formula; space group; functional; hole effective mass averaged in the layer plane [m_e]
thallium barium selenide (Tl2BaSe2); P-3m1, trigonal; r2SCAN+rVV10; 0.46